Formula	Space group	Case	Method	Result	experiment
wurtzite-stannite copper magnesium tin sulfide	-	-	r2SCAN	ΔH_f -0.73 eV atom⁻¹	-
KCaBr3	R-3c	temperature: 300	PET-OMAD, anharmonic (SCPH) (on a structure that the potential relaxed and DFT didn't)	lowest static mode wavenumber in the superlattice at room temperature from SCPH using a machine-learned force field -3 cm⁻¹; static-limit frequency of the lowest-lying mode that doubles the unit cell, from SCPH at room temperature with a machine-learned force field 4 cm⁻¹; degree of anharmonicity σ at room temperature from SCPH with a machine-learning potential 0.45; vibrational free energy F_vib at room temperature (SCPH, ML potential) -80.2 meV atom⁻¹	-
Cl3GeNa	Pnma, no. 62	-	r2SCAN+rVV10	magnetization M 0.00 μB/atom	-
cubic boron nitride	-	-1% uniaxial deformation along [110]	r2SCAN	strain energy 1.851 meV atom⁻¹; stress along the uniaxial loading direction (positive for tension) -9.564 GPa	-
Tl2PdBr5Cl	Cm	-	HSE06	theoretical electronic band gap 1.48 eV	-
Li2ZnAl2O5	P21	-	r2SCAN	energy relative to the most stable decomposition products 23 meV atom⁻¹	-
At6K2Pt	P2_1/c, no. 14	-	r2SCAN+rVV10	ΔH_f -0.71 eV atom⁻¹	-
Li4P2Zn	R3m, no. 160	-	a learned potential, Reuss's bound at 300 K, on a structure that the potential relaxed and DFT didn't	K_R (300 K, MLIP) 49.9 GPa	-
zincblende zinc selenide	-	-	PBEsol	elastic tensor component C44 39.61 GPa; isotropic Poisson ratio (VRH) 0.309; isotropic aggregate V_P 4.396 km s⁻¹; transverse elastic wave velocity in the polycrystal 2.312 km s⁻¹; elastic Debye temperature θ_D 273.4 K	C44 39.2 GPa (zinc blende), Poisson's ratio 0.28 (zinc blende), longitudinal speed of sound 4.27 km/s (298 K), transverse speed of sound 2.46 km/s, Debye temperature 270 K (cubic, single crystal)
CaCd2P2	P-3m1	-	PBE	magnetization M 0.00 μB/atom	-
half-Heusler CdLiSb	-	-	r2SCAN	volumetric mass density 5.36 g/cm3; energy relative to the most stable decomposition products -52 meV atom⁻¹; cohesion energy 2.21 eV atom⁻¹	-
B2Co5Hf2V	P4/mbm, no. 127	-	r2SCAN	theoretical electronic band gap 0.00 eV	-
CsLa4SSb3Se	R3m, no. 160	-	HSE06	theoretical direct gap E_g^dir 0.96 eV; volumetric mass density 5.52 g/cm3; energy relative to the most stable decomposition products 16 meV atom⁻¹	-
GeSiV	I4mm, no. 107	-	PET-OMAD-S (machine-learned potential)	volume per atom 13.4 Å³/atom	-
gallium(II) sulfide (GaS)	-	2D form, parallel-stacked bilayer, S on top of S	PBE+D3(BJ)	bilayer binding energy 0.195 J m-2	-
AlYZn2	Fm-3m, no. 225	-	phonons alone in PBEsol, at 300 K	electron mean free path at room temperature 9.7 nm	-